{"formula": "orthorhombic ordered Mg0.25Hg0.5Zn0.25S", "sg": "No. 31", "xc": "r²SCAN", "shear modulus μ [GPa]": 20, "Young's modulus of elasticity [GPa]": 54}